Simulation summary

* CdMn2O4 (I41/amd): DFT-r2SCAN shear modulus of elasticity 37 GPa, modulus of elasticity 101 GPa
* LaIrPtIn5 (Imm2): DFT-r2SCAN shear modulus of elasticity 36.6 GPa, modulus of elasticity 96.7 GPa, Poisson coefficient 0.32, mass density 10 g/cm³, modulus of hydrostatic compression 89.6 GPa, universal elastic anisotropy index 0.18
* rhombohedral Fe₃MnSi₄ (R3): DFT-r2SCAN shear modulus of elasticity 115 GPa, modulus of elasticity 292 GPa
* Ti2VMo2 (R-3m): r2SCAN+rVV10 shear modulus of elasticity 51 GPa, modulus of elasticity 140 GPa
* K2Ni3Se4 (Fddd): DFT-r2SCAN shear modulus of elasticity 11.1 GPa, modulus of elasticity 29.3 GPa, Poisson coefficient 0.32, mass density 4.51 g/cm³, modulus of hydrostatic compression 22.5 GPa, universal elastic anisotropy index 1.1
* Nb5V3S20 (Cm): r2SCAN+rVV10 shear modulus of elasticity 29.7 GPa, modulus of elasticity 71.3 GPa, Poisson coefficient 0.20, mass density 3.89 g/cm³, modulus of hydrostatic compression 34.3 GPa, universal elastic anisotropy index 1.8
* rhombohedral CaBaN (R3m): r2SCAN+rVV10 shear modulus of elasticity 10.8 GPa, modulus of elasticity 28.9 GPa, Poisson coefficient 0.33, mass density 3.71 g/cm³, modulus of hydrostatic compression 27.7 GPa, universal elastic anisotropy index 12
* triclinic NiMgP₂O₇ (P1̄): r2SCAN+U shear modulus of elasticity 63.4 GPa, modulus of elasticity 162 GPa, Poisson coefficient 0.28, mass density 3.59 g/cm³, modulus of hydrostatic compression 114 GPa, universal elastic anisotropy index 0.87
* HfTeO5 (C2/c): DFT-r2SCAN shear modulus of elasticity 114 GPa, modulus of elasticity 290 GPa, Poisson coefficient 0.27, mass density 7.34 g/cm³, modulus of hydrostatic compression 209 GPa, universal elastic anisotropy index 2.3
* Hf3CBi (Cmcm): DFT-r2SCAN shear modulus of elasticity 54 GPa, modulus of elasticity 142 GPa
* monoclinic Zr₄HfO (C2/c): DFT-r2SCAN shear modulus of elasticity 60.5 GPa, modulus of elasticity 156 GPa, Poisson coefficient 0.29, mass density 7.85 g/cm³, modulus of hydrostatic compression 124 GPa, universal elastic anisotropy index 0.21
* triclinic Gd₂NBr₃ (P1̄): r2SCAN+rVV10 shear modulus of elasticity 14.5 GPa, modulus of elasticity 38.4 GPa, Poisson coefficient 0.32, mass density 5.97 g/cm³, modulus of hydrostatic compression 34.7 GPa, universal elastic anisotropy index 3.7
* α-lithium amide (I4̄): DFT-r2SCAN shear modulus of elasticity 16.5 GPa, modulus of elasticity 41.4 GPa, Poisson coefficient 0.26, mass density 1.22 g/cm³, modulus of hydrostatic compression 28.6 GPa, universal elastic anisotropy index 0.16 [experiment: density 1.18 g/cm³ (given as specific gravity)]
* orthorhombic Li₂NaAsO₄ (Pmn2₁): DFT-r2SCAN shear modulus of elasticity 32.8 GPa, modulus of elasticity 83.6 GPa, Poisson coefficient 0.27, mass density 3.21 g/cm³, modulus of hydrostatic compression 57.2 GPa, universal elastic anisotropy index 1.2
* tetragonal CdKSb (P4/nmm): r2SCAN+rVV10 shear modulus of elasticity 14 GPa, modulus of elasticity 36 GPa
* HoCoO3 (Pnma): r2SCAN+U shear modulus of elasticity 114 GPa, modulus of elasticity 292 GPa, Poisson coefficient 0.29, mass density 8.93 g/cm³, modulus of hydrostatic compression 226 GPa, universal elastic anisotropy index 0.33
* cubic PbSi₃Te₄ (Pm3̄m): r2SCAN+rVV10 shear modulus of elasticity 41 GPa, modulus of elasticity 97 GPa
* hexagonal In₃PtCa₃Ge₂ (P6̄2m): DFT-r2SCAN shear modulus of elasticity 45 GPa, modulus of elasticity 110 GPa
* rhombohedral aluminum monotelluride (R3̄m): r2SCAN+rVV10 shear modulus of elasticity 15.8 GPa, modulus of elasticity 39.2 GPa, Poisson coefficient 0.24, mass density 4.09 g/cm³, modulus of hydrostatic compression 22.3 GPa, universal elastic anisotropy index 1.9
* monoclinic CeTl₂S₃ (C2/m): r2SCAN+rVV10 shear modulus of elasticity 17.0 GPa, modulus of elasticity 44.8 GPa, Poisson coefficient 0.32, mass density 6.50 g/cm³, modulus of hydrostatic compression 40.3 GPa, universal elastic anisotropy index 1.5
* monoclinic chromium(II) iodide (C2/m): r2SCAN+U+rVV10 shear modulus of elasticity 10.0 GPa, modulus of elasticity 25.3 GPa, Poisson coefficient 0.26, mass density 5.02 g/cm³, modulus of hydrostatic compression 15.4 GPa, universal elastic anisotropy index 1.9 [experiment: density 5.196 g/cm³ (monoclinic)]
* tetragonal Mn₄N₃ (I4/mmm): DFT-r2SCAN shear modulus of elasticity 101 GPa, modulus of elasticity 244 GPa
* orthorhombic RuCoMn₆ (Cmmm): DFT-r2SCAN shear modulus of elasticity 76 GPa, modulus of elasticity 188 GPa
* triclinic Cd(CH₄N₂S)₂(SCN)₂·2H₂O (P1̄): r2SCAN+rVV10 shear modulus of elasticity 8.1 GPa, modulus of elasticity 21.0 GPa, Poisson coefficient 0.30, mass density 2.06 g/cm³, modulus of hydrostatic compression 16.9 GPa, universal elastic anisotropy index 1.9